Simulation summary

Q: What does DFT (r2SCAN) give for Ag3Ge2 (P-3m1)?
A: The mass density is 7.90 g cm⁻³, the formation energy with respect to competing phases is 314 meV atom⁻¹, the energy of cohesion is 2.96 eV/atom and the D(E_F) is 0.31 per eV per atom.

Task: estimate the r²SCAN + SOC result for holes in PdO2 (Pnnm) (remark: The undoped crystal's own electrons and holes change the coefficient by 10 μV/K or more up to 10²⁰ per cm³ at 600 K and up to 10²¹ at 900 K, and the second set's often at heavier doping and lower temperature too. Those values, of which some even have their sign reversed, hang on the gap, and on giving electrons and holes the same relaxation time. r2SCAN usually makes a gap too narrow. HSE06 gives these bands a gap of 1.41 eV).
Answer: S at carrier concentration 1e+18 cm⁻³ and T = 600 K -16 μV K⁻¹, S at carrier concentration 1e+19 cm⁻³ and T = 600 K 187 μV K⁻¹, S at carrier concentration 1e+20 cm⁻³ and T = 600 K 421 μV K⁻¹ and S at carrier concentration 1e+21 cm⁻³ and T = 600 K 259 μV K⁻¹

Task: estimate the DFT (r2SCAN) result for BaCu2O3 (Cmmm).
Answer: cell volume per atom 15 Å^3/atom

Q: What does DFT (r2SCAN) give for Pt2HfAl (P63/mmc)?
A: The hafnium electric field gradient (V_zz) is -18.2 ×10²¹ V/m², the EFG asymmetry parameter η at the Hf site is 0.00, the Hf quadrupolar coupling constant C_Q (absolute value) is 1485 MHz, the highest ν_NQR(Hf) is 318 MHz, the aluminum electric field gradient (V_zz) is 4.15 ×10²¹ V/m² and the EFG asymmetry parameter η at the Al site is 0.00.

Task: estimate the DFT (r2SCAN) result for KNiUS3 (Cmcm).
Answer: mean energy of the filled uranium 5f states measured from the Fermi level -1.01 eV, number of electrons in occupied 3p states per S atom 4.6 and mean energy of the filled sulfur 3p states measured from the Fermi level -3.70 eV

Task: estimate the DFT (r2SCAN) result for ZrTaC (Pmmn).
Answer: DOS at E_F with SOC 0.49 per eV per atom and SOC-corrected cohesive energy 7.52 eV/atom

Task: estimate the r²SCAN + SOC result for C6H4Cu2N4S2 (P21/c) (remark: The undoped crystal's own electrons and holes change the coefficient by 10 μV/K or more up to 10¹⁹ per cm³ at 900 K, and the second set's often at heavier doping and lower temperature too. Those values hang on the gap, and on giving electrons and holes the same relaxation time. r2SCAN usually makes a gap too narrow. HSE06 gives these bands a gap of 2.05 eV).
Answer: relaxation-time-normalized electrical conductivity of the undoped crystal at 600 K 0.00056 ×10¹⁸ per Ω m s and relaxation-time-normalized electrical conductivity of the undoped crystal at 900 K 0.024 ×10¹⁸ per Ω m s

Task: estimate the r²SCAN+rVV10 result for a film of Rb2HgO2(101) on Li3P(0001).
Answer: interfacial work of separation 0.589 J/m², smallest cross-interface atomic separation 1.87 Å and interfacial dipole shift -1.73 eV

Task: estimate the hybrid DFT (HSE06) result for Al substituting for Hf in RbHfF5 (Cmce).
Answer: (0/-) defect level above the top of the valence band 1.61 eV and (0/-) defect level below the bottom of the conduction band 7.51 eV

Task: estimate the r²SCAN+U result for BaMn3(P2O7)2 (P21/c).
Answer: C46 -0.6 GPa

Q: What does DFT (r2SCAN) give for γ-zirconium monohydride?
A: The shear modulus of elasticity is 38.8 GPa, the E is 105 GPa, the Poisson coefficient is 0.35, the mass density is 5.84 g cm⁻³, the bulk modulus under hydrostatic loading is 119 GPa and the universal elastic anisotropy index is 4.2.

Task: estimate the DFT (r2SCAN) result for TiPtZn (P-62m).
Answer: total magnetic moment per atom 0.2 μB per atom

Task: estimate the r²SCAN+rVV10 result for V4Ru6ZnIn (I4/mmm).
Answer: density of states within about 0.4 eV of the Fermi energy 0.776 states/eV per atom and energy relative to the composition-weighted average of V2Ru3Zn and V2Ru3In in their P4/mmm forms 2.264 meV atom⁻¹

Q: What does DFT (r2SCAN) give for AgPd2(PO4)2 (Fddd) (at 300 K)?
A: The κ_L along a is 7.5 W m-1 K-1, the b-axis lattice thermal conductivity is 3.7 W m-1 K-1 and the lattice thermal conductivity along the c axis is 5.2 W m-1 K-1.

Q: What does r²SCAN+U give for Co2VO4 (Pmn21)?
A: The ΔH_f is -1.8 eV/atom.

Experimentally, ZnF2 (P42/mnm) has a band gap of 7.0 eV.
Task: estimate the DFT-PBE result for rutile zinc(II) fluoride (P42/mnm).
Answer: calculated direct gap E_g^dir 3.50 eV